Simulation summary

With r2SCAN, we obtain for Cs3PdH (Pm-3m) a conventional cell volume (Z = 1) of 193.2 Å³.
Calculations on orthorhombic barium peroxide (Cmcm) with PBE0-1/3 (remark: doubtful: the cell may not be fully relaxed) yield a unit cell volume (Z = 4) of 244.1 Å³ and a volume per atom of 20.34 Å³.
With r2SCAN, we obtain for cubic cobalt antimony sulfide (P213) a conventional cell volume of 198.4 Å³, a number of atoms in the cell of 12 and a volume per atom of 16.53 Å³.
Calculations on tetragonal CdNb2Se6 (P42/mnm) with PBE yield a unit cell volume of 469.8 Å³ and a number of atoms in the cell of 18.
Calculations on tetragonal Hf5Nb3Te4 (P4mm) with r2SCAN+rVV10 yield a unit cell volume (Z = 1) of 281.4 Å³.
Calculations on CuTi11O24 (Immm) with r2SCAN+U yield a unit cell volume of 750.2 Å³ and a number of formula units Z of 2.
Calculations on orthorhombic Zr3BBi (Cmcm) with r2SCAN yield a volume of the conventional unit cell of 405.8 Å³ and a number of atoms in the cell of 20.
Calculations on body-centered cubic silver with SCAN yield a unit cell volume of 34.22 Å³ and a number of atoms in the cell of 2.
Calculations on tetragonal Ti8FeCu3 (P4/mmm) with r2SCAN yield a unit cell volume of 179.2 Å³ and a number of formula units Z of 1.
With PBEsol, we obtain for MgCrF6 (R-3) a unit cell volume (hexagonal axes) of 297.3 Å³ and a number of formula units Z of 3.
Calculations on Pb3GeSn2 (P3m1) with PBEsol yield a cell volume (Z = 2) of 425.3 Å³ and a volume per atom of 35.44 Å³.
With PBE, we obtain for YSc2In2N5 (I4mm) a volume of the conventional unit cell of 256.5 Å³ and a number of formula units Z of 2.